Formula & Symmetry & Method & Result \\
\hline
IrBe3 & P63/mmc & DFT (r2SCAN) & volume of the conventional unit cell 76.00 Å³; number of formula units Z 2 \\
YScZnIn & F-43m & DFT (PBEsol) & volume of the conventional unit cell (Z = 4) 350.4 Å³ \\
Zn$_{2}$HgIn$_{3}$P$_{3}$S$_{3}$ & Cm & DFT (r2SCAN) & unit cell volume (Z = 2) 571.8 Å³; volume per atom 23.83 Å³ \\
LaAcTh$_{2}$As$_{4}$ & P2/m & r²SCAN+rVV10 & unit cell volume (Z = 1) 230.6 Å³ \\